Calculated properties

Calculations on CaMgSnO4 in Imma with r²SCAN yield an rms atomic displacement of calcium per Cartesian direction at 0 K of 0.046 Å, an rms atomic displacement of magnesium per Cartesian direction at 0 K of 0.052 Å, an rms atomic displacement of tin per Cartesian direction at 0 K of 0.031 Å and an rms atomic displacement of oxygen per Cartesian direction at 0 K of 0.055 Å.
With r²SCAN, we obtain for Rh2O3(II)-type In2O3 an rms atomic displacement of indium per Cartesian direction at 0 K of 0.032 Å and an rms atomic displacement of oxygen per Cartesian direction at 0 K of 0.053 Å.
Calculations on forsterite (Mg2SiO4) in Pnma, #62 with r²SCAN yield an rms atomic displacement of magnesium per Cartesian direction at 0 K of 0.050 Å, an rms atomic displacement of silicon per Cartesian direction at 0 K of 0.040 Å and an rms atomic displacement of oxygen per Cartesian direction at 0 K of 0.052 Å.
Calculations on L12 HfAl3 in Pm-3m, #221 with r²SCAN yield an rms atomic displacement of hafnium per Cartesian direction at 0 K of 0.029 Å and an rms atomic displacement of aluminum per Cartesian direction at 0 K of 0.051 Å.